First-principles data

- walstromite (BaCa2Si3O9), N_{O} center, site 2i at 0.14 0.86 0.35: r²SCAN with HSE06 band edges zero phonon line (electron capture at charge 0) 4.40 eV, relaxation energy (electron capture at charge 0) 1.41 eV, mean phonon energy (electron capture at charge 0) 78 meV, lower bound on the Huang Rhys factor (electron capture at charge 0) 18.1, emission peak if radiative (electron capture at charge 0) 2.99 eV
- Zr3O(0001) (R-3c), a half-occupied layer of O termination above 3 Zr: DFT-r2SCAN surface energy 1.92 J/m2
- Y6AsN2S2 (C2/m): DFT-r2SCAN mean Bader basin volume (Y) 17.6 Å³, mean Bader basin volume (As) 30.9 Å³, mean Bader basin volume (N) 18.0 Å³, mean Bader basin volume (S) 26.1 Å³
- SrCa4InAl5 (P-6m2): DFT-r2SCAN mean Bader basin volume (Sr) 21.5 Å³, mean Bader basin volume (Ca) 16.8 Å³, mean Bader basin volume (In) 58.0 Å³, mean Bader basin volume (Al) 28.7 Å³